We ran r2SCAN meta-GGA on HfMn₄Al₈ (space group I4/mmm) and found that its N(EF) is 0.46 per eV per atom.
When PdAg₄Au₅ (space group P4/mmm) is calculated with r2SCAN meta-GGA, the N(EF) is 0.30 per eV per atom.